crystal  symmetry  functional  complexity factor of the holes by G0W0  hole mass by G0W0, in the lightest direction [mₑ]  hole mass by G0W0, in the heaviest direction [mₑ]  assured complexity factor of the holes by G0W0  assured density-of-states mass of the holes by G0W0 [mₑ]
tetragonal VBO4  I-4  G0W0@r2SCAN  2.8  3.31  5.47  2.4  5.48